Simulation summary

MnS6F2 (space group C2/m) | r2SCAN+rVV10 | volume of the conventional unit cell (18 atoms): 331.5 Å³ | volume per atom: 18.42 Å³
Y3AuAl3Ge2 (yttrium gold aluminum germanide) (space group P-62m) | PBEsol | volume of the conventional unit cell: 178.1 Å³ | number of formula units Z: 1 | volume per atom: 19.79 Å³
NdRh6Ge4 (neodymium rhodium germanide) (space group P-6m2) | AM05 | volume of the conventional unit cell (Z = 1): 168.1 Å³
Mo2WSSe5 (space group Cm) | rVV10 | volume of the conventional unit cell: 376.0 Å³ | number of formula units Z: 2
ordered Mg0.75Zn0.25Se (space group Cm) | PBEsol | volume of the conventional unit cell (16 atoms): 403.0 Å³
Si3Sb4 (space group P63/m) | PBE | volume of the conventional unit cell (14 atoms): 460.2 Å³
PtNO2F6 (space group Cmmm) | rVV10 | volume of the conventional unit cell (20 atoms): 258.9 Å³
AlFe2Si (aluminum iron silicide) (space group Fm-3m) | PBEsol | volume of the conventional unit cell (16 atoms): 173.1 Å³